Calculated properties

Task: estimate the r2SCAN meta-GGA result for V4Fe4Ir5 (space group I4/m).
Answer: total magnetic moment per atom 0.63 μ_B/atom